compound & symmetry & functional & remark & total magnetic moment per atom [μ_B/atom] \\
\hline
Na$_4$LiAu$_3$O$_4$ & Fmm2 & DFT (r2SCAN) & - & 0.00 \\
PrDyO$_2$Te & P4/nmm & DFT (r2SCAN) & 4f moments left out & 0.00 \\
Ba$_2$LuPuO$_6$ & C2/m & DFT (r2SCAN) & - & 0.00 \\
chalcopyrite CdSnP2 & I-42d & HSE06+D3 & - & 0.00 \\
Na2C2O4 & I41/amd & DFT (r2SCAN) & - & 0.00 \\
(SeCl$_3$)(SO$_3$Cl) & P2$_1$ & r²SCAN+D4 & - & 0.00 \\
La$_2$CdSb$_4$ & P$\bar{4}$m2 & r²SCAN+rVV10 & - & 0.00 \\
LiBa$_2$TcO$_6$ & Fm$\bar{3}$m & vdW-DF-cx & - & 0.00 \\
YNb$_4$N$_3$ & R$\bar{3}$m & DFT (r2SCAN) & - & 0.00 \\
CaZr$_2$OsCu$_2$ & P$\bar{3}$m1 & DFT (r2SCAN) & - & 0.00 \\
CsMn(OH)$_4$ & P$\bar{1}$ & r²SCAN+rVV10 & - & 0.00 \\
AgSbCl$_6$ & R$\bar{3}$ & r²SCAN+rVV10 & - & 0.00 \\